Y(CN2)F in No. 11, antisite N on the F sublattice by HSE06 → (2-/1-) level relative to the valence band maximum 2.76 eV, (2-/1-) level's depth below the conduction band minimum 1.80 eV
CdNi(TeO3)2 in P1 by r2SCAN+U → highest spin moment in any atom-centred sphere 1.71 μB
HgCd2Te2Se in Cmc21, interstitial H, in the growth that favours it most by r2SCAN+rVV10 with HSE06 band edges → ΔHf (EF = E_VBM + Eg/2) 1.29 eV
NaMgPdCl6 in No. 15 by r2SCAN → average Bader volume of Na 9.7 Å³, average Bader volume of Mg 5.5 Å³, average Bader volume of Pd 13.9 Å³, average Bader volume of Cl 30.4 Å³
BaCdO2 in No. 152 by r2SCAN → total magnetic moment per atom 0.00 μB per atom
Th2TaNbN6 in No. 14 by r2SCAN → average Bader charge of Th 2.50 e, average Bader charge of Ta 2.63 e, average Bader charge of Nb 2.49 e, average Bader charge of N -1.69 e
Y3Mg2Sb3O14 in R-3m, electrons by HSE06 with spin–orbit coupling → max. power factor/τ (T = 300 K) 2.6 ×10¹⁰ W/(m K² s), max. power factor/τ (T = 600 K) 7.1 ×10¹⁰ W/(m K² s), max. power factor/τ (T = 900 K) 13 ×10¹⁰ W/(m K² s)
AlGa3O4 in No. 5 by EV93 → mean clamped-ion dielectric constant 4.329, long-wavelength index of refraction (isotropic average) 2.081
NaCmSiO4 in No. 62 by r2SCAN → energy above the convex hull 6 meV atom⁻¹, atomization energy per atom 6.06 eV atom⁻¹, mass per unit volume 6.15 g/cm3, total magnetic moment 0.00 μB per formula unit, ΔEf with SOC -3.064 eV atom⁻¹
Pb2VO2F5 in No. 2 by r2SCAN → RMS atomic displacement (O, a axis, 298 K) 0.135 angstrom, RMS atomic displacement (O, b axis, 298 K) 0.142 angstrom, O c-axis RMS displacement at 298 K 0.143 angstrom, RMS atomic displacement (F, a axis, 298 K) 0.144 angstrom, RMS atomic displacement (F, b axis, 298 K) 0.129 angstrom, F c-axis RMS displacement at 298 K 0.128 angstrom
W(110)/MoSi2(001) stack by r2SCAN+rVV10 → ideal work of separation 5.08 J m-2, min(W_sep, 2γ_metal) 5.08 J m-2, angle of contact 73 °, equilibrium interfacial distance d0 2.01 angstrom
KCeB12 in No. 225 by r2SCAN → magnetization 0.077 T
Ga4Se3S in No. 26, two-dimensional crystal, N = 2 layers by PET-OMat-S+D3(BJ) (machine-learned potential) → cleaving energy 0.30 J m-2
Fe5Al6 in Immm by r2SCAN → average volume per atom 13.2 Å³/atom
RbNiU2S4 in No. 63 by r2SCAN → unsigned quadrupole coupling constant (QCC) of Ni 19.5 MHz, frequency of the uppermost Ni NQR line 9.74 MHz
Zr5C4N in No. 166 by r2SCAN → intrinsic resistivity at 300 K 21.0 μΩ·cm
amorphous Fe-B-C alloy (29 at.% B and 5 at.% C, balance Fe) by r2SCAN (remark: a learned potential made the glass) → mass density ρm 7.054 g/cm3, average coordination number 11.645, mean bond length ⟨d⟩ 2.386 angstrom, per-atom formation energy 0.027 eV atom⁻¹
Ca2Hg3Cu2 in No. 12 by PET-OMat-S (machine-learned potential) (remark: without LO-TO splitting) → ω_max(Γ) 167 cm⁻¹
ScPt3(110) (Pm-3m)/Sc4C3(110) (I-43d) interface by r2SCAN+rVV10 with HSE06 band edges (remark: this method failed a lab check: a barrier's change between two metals on one substrate) → n-type barrier height 1.19 eV, p-type barrier height -0.22 eV
Cu2ZrTe2S in No. 12 by r2SCAN → energy above the convex hull 9 meV atom⁻¹, atomization energy per atom 4.26 eV atom⁻¹, mass per unit volume 5.94 g/cm3, ΔEf with SOC -0.758 eV atom⁻¹
CaYIn4 in No. 47 by r2SCAN → electric field gradient Vzz at Ca -0.60 ×10²¹ V/m², electric field gradient asymmetry η at the calcium nucleus 0.47, unsigned quadrupole coupling constant (QCC) of Ca 0.590 MHz, frequency of the uppermost Ca NQR line 0.124 MHz, electric field gradient Vzz at Y -4.51 ×10²¹ V/m², electric field gradient asymmetry η at the yttrium nucleus 0.06
Sr5CrN5 in No. 12 by r2SCAN → single-crystal elastic constant C46 -1.0 GPa
Pt2Zn in No. 10 by r2SCAN → electric field gradient Vzz at Zn -2.12 ×10²¹ V/m², electric field gradient asymmetry η at the zinc nucleus 0.71, unsigned quadrupole coupling constant (QCC) of Zn 6.25 MHz, frequency of the uppermost Zn NQR line 1.73 MHz
a-Ge-Se-Sb (36 at.% Se and 23 at.% Sb, balance Ge) by r2SCAN with HSE06's shift (remark: a learned potential made the glass; this method failed a lab check: Tauc gap, between like materials) → calculated Tauc optical gap 0.351 eV